DFT results

* LaOF (100) [P4/nmm]/CdSiAs₂ (101) [I4̄2d] heterointerface: r2SCAN+rVV10 with HSE06 band edges E_v(LaOF) - E_v(CdSiAs₂) -2.39 eV, E_c(LaOF) - E_c(CdSiAs₂) 2.55 eV
* P-3m1 Ge2As2Te5(0001) on Pnma CaH2(001): r2SCAN+rVV10 with HSE06 band edges E_v(Ge₂As₂Te₅) - E_v(CaH₂) 0.81 eV, E_c(Ge₂As₂Te₅) - E_c(CaH₂) -2.87 eV
* I-42d AgInSe2(110) on P-4m2 AlInAs2(100) [zincblende (110)]: r2SCAN+rVV10 with dielectric-dependent hybrid r2SCAN band edges (remark: not checked against measurements) E_v(AgInSe₂) - E_v(AlInAs₂) -0.51 eV, E_c(AgInSe₂) - E_c(AlInAs₂) -1.06 eV
* Fm-3m Rb2SnCl6(100) on Fm-3m Rb2TeCl6(100), fit 3: r2SCAN+rVV10 with HSE06 band edges E_v(Rb₂SnCl₆) - E_v(Rb₂TeCl₆) -1.23 eV, E_c(Rb₂SnCl₆) - E_c(Rb₂TeCl₆) -0.526 eV
* P63/mmc Sc2O2S(0001) on R-3c Al2O3(0001): r2SCAN+rVV10 with HSE06 band edges E_v(Sc₂O₂S) - E_v(Al₂O₃) 0.88 eV, E_c(Sc₂O₂S) - E_c(Al₂O₃) -4.08 eV
* F-43m BeS(100) on F-43m BAs(100), fit 3: hybrid DFT (HSE06) (remark: this method missed its lab check) E_v(BeS) - E_v(BAs) -1.77 eV
* NaAlF₄ (010) [Cmcm]/ScNiBi (110) [F4̄3m] heterointerface: r2SCAN+rVV10 with HSE06 band edges E_v(NaAlF₄) - E_v(ScNiBi) -7.45 eV, E_c(NaAlF₄) - E_c(ScNiBi) 1.64 eV
* Cu₃TaSe₄ (110) [P4̄3m]/LiO (101̄2) [P6₃/mmc] heterointerface, fit 3: r2SCAN+rVV10 with HSE06 band edges E_v(Cu₃TaSe₄) - E_v(LiO) 1.54 eV, E_c(Cu₃TaSe₄) - E_c(LiO) -0.424 eV
* CaCrO₄ (101) [I4₁/amd]/Ca₅P₃O₁₂F (101̄1) [P6₃/m] heterointerface: r2SCAN+rVV10 with HSE06 band edges E_v(CaCrO₄) - E_v(Ca₅P₃O₁₂F) -0.411 eV, E_c(CaCrO₄) - E_c(Ca₅P₃O₁₂F) -4.40 eV
* P4/nmm BaHfN2(001) on C2/m Ga2O3(100): r2SCAN+rVV10 with HSE06 band edges E_v(BaHfN₂) - E_v(Ga₂O₃) 2.71 eV, E_c(BaHfN₂) - E_c(Ga₂O₃) 0.681 eV
* MgAl₂Se₄ (0001) [R3̄m]/Sr₃P₄ (010) [Fdd2] heterointerface: r2SCAN+rVV10 with HSE06 band edges E_v(MgAl₂Se₄) - E_v(Sr₃P₄) -1.43 eV, E_c(MgAl₂Se₄) - E_c(Sr₃P₄) -0.973 eV
* CaF₂ (110) [Fm3̄m]/ZnS (110) [F4̄3m] heterointerface: r2SCAN+rVV10 with HSE06 band edges E_v(CaF₂) - E_v(ZnS) -4.32 eV, E_c(CaF₂) - E_c(ZnS) 1.77 eV
* Ca₂AsI (0001) [R3̄m]/GaN (110) [F4̄3m] heterointerface, fit 2: r2SCAN+rVV10 with HSE06 band edges E_v(Ca₂AsI) - E_v(GaN) 0.652 eV, E_c(Ca₂AsI) - E_c(GaN) -0.247 eV
* NaBr (100) [Fm3̄m]/LiI (100) [Fm3̄m] heterointerface: r2SCAN+rVV10 with HSE06 band edges E_v(NaBr) - E_v(LiI) -1.37 eV, E_c(NaBr) - E_c(LiI) -0.992 eV
* Li₃PO₄ (101) [Pnma]/BaSnO₃ (100) [Pm3̄m] heterointerface: r2SCAN+rVV10 with HSE06 band edges E_v(Li₃PO₄) - E_v(BaSnO₃) -0.590 eV, E_c(Li₃PO₄) - E_c(BaSnO₃) 4.79 eV
* ThOS (001) [P4/nmm]/AlGaAs₂ (001) [P4̄m2] [zincblende (100)] heterointerface: r2SCAN+rVV10 with HSE06 band edges E_v(ThOS) - E_v(AlGaAs₂) -1.80 eV, E_c(ThOS) - E_c(AlGaAs₂) -1.71 eV
* AlGaN₂ (100) [Pmc2₁] [wurtzite (11-20)]/MgTi₂O₅ (110) [Cmcm] heterointerface: r2SCAN+rVV10 with HSE06 band edges E_v(AlGaN₂) - E_v(MgTi₂O₅) 1.92 eV, E_c(AlGaN₂) - E_c(MgTi₂O₅) 1.86 eV
* HgCdTe₂ (001) [P4̄m2] [zincblende (100)]/Si (111) [Fd3̄m] heterointerface, fit 3: r2SCAN+rVV10 with HSE06 band edges E_v(HgCdTe₂) - E_v(Si) 0.149 eV, E_c(HgCdTe₂) - E_c(Si) -0.534 eV
* KLaO₂ (101̄4) [R3̄m]/HfZrO₄ (001) [P2₁] [ferroelectric hafnia (100)] heterointerface: r2SCAN+rVV10 with HSE06 band edges E_v(KLaO₂) - E_v(HfZrO₄) 1.11 eV, E_c(KLaO₂) - E_c(HfZrO₄) 0.52 eV
* CaO (100) [Fm3̄m]/La₂SiO₅ (100) [P2₁/c] heterointerface: r2SCAN+rVV10 with HSE06 band edges E_v(CaO) - E_v(La₂SiO₅) 0.606 eV, E_c(CaO) - E_c(La₂SiO₅) -0.324 eV
* ThOS (001) [P4/nmm]/BaSnO₃ (100) [Pm3̄m] heterointerface: r2SCAN+rVV10 with HSE06 band edges E_v(ThOS) - E_v(BaSnO₃) 1.22 eV, E_c(ThOS) - E_c(BaSnO₃) 0.482 eV
* NaLuS₂ (101̄4) [R3̄m]/SrZrO₃ (110) [Pm3̄m] heterointerface: r2SCAN+rVV10 with HSE06 band edges E_v(NaLuS₂) - E_v(SrZrO₃) 1.76 eV, E_c(NaLuS₂) - E_c(SrZrO₃) 0.162 eV
* Cmcm SnSe(010) on P4/nmm PrOCl(001): r2SCAN+rVV10 with HSE06 band edges (remark: 4f levels left out) E_v(SnSe) - E_v(PrOCl) 3.19 eV, E_c(SnSe) - E_c(PrOCl) -2.22 eV
* KErTe₂ (112̄0) [R3̄m]/Cu₂SnS₃ (010) [Cc] heterointerface: r2SCAN+rVV10 with HSE06 band edges (remark: 4f levels left out) E_v(KErTe₂) - E_v(Cu₂SnS₃) -0.13 eV, E_c(KErTe₂) - E_c(Cu₂SnS₃) 0.91 eV
* HfS₃ (001) [P2₁/m]/LuVO₄ (110) [I4₁/amd] heterointerface: r2SCAN+rVV10 with HSE06 band edges E_v(HfS₃) - E_v(LuVO₄) 2.13 eV, E_c(HfS₃) - E_c(LuVO₄) -0.35 eV
* BaMg₂As₂ (101̄1) [P3̄m1]/SnSe (100) [Pnma] heterointerface: r2SCAN+rVV10 with HSE06 band edges E_v(BaMg₂As₂) - E_v(SnSe) 0.18 eV, E_c(BaMg₂As₂) - E_c(SnSe) 0.77 eV
* ScPO₄ (100) [I4₁/amd]/GeTe (110) [Fm3̄m] heterointerface: r2SCAN+rVV10 with HSE06 band edges E_v(ScPO₄) - E_v(GeTe) -4.48 eV, E_c(ScPO₄) - E_c(GeTe) 1.95 eV
* MoS₂ (0001) [P6₃/mmc]/AgAlO₂ (101̄0) [P6₃/mmc] heterointerface: r2SCAN+rVV10 with HSE06 band edges E_v(MoS₂) - E_v(AgAlO₂) 0.862 eV, E_c(MoS₂) - E_c(AgAlO₂) -0.569 eV
* ZnGeAs₂ (100) [I4̄2d]/SiO₂ (001) [I4̄2d] heterointerface: r2SCAN+rVV10 with HSE06 band edges E_v(ZnGeAs₂) - E_v(SiO₂) 4.66 eV, E_c(ZnGeAs₂) - E_c(SiO₂) -2.15 eV
* CdZnTe₂ (112) [P4̄m2] [zincblende (110)]/ZnTe (110) [F4̄3m] heterointerface: hybrid DFT (HSE06) (remark: not checked against measurements) E_v(CdZnTe₂) - E_v(ZnTe) 0.03 eV, E_c(CdZnTe₂) - E_c(ZnTe) -0.47 eV
* GaP (111)B [F4̄3m]/Ca₂PI (0001) [R3̄m] heterointerface: r2SCAN+rVV10 with HSE06 band edges E_v(GaP) - E_v(Ca₂PI) 0.0104 eV, E_c(GaP) - E_c(Ca₂PI) -0.102 eV
* Zn₂SiO₄ (213̄1) [R3̄]/GeSb₂Te₄ (0001) [R3̄m] heterointerface: r2SCAN+rVV10 with HSE06 band edges E_v(Zn₂SiO₄) - E_v(GeSb₂Te₄) -2.62 eV, E_c(Zn₂SiO₄) - E_c(GeSb₂Te₄) 2.00 eV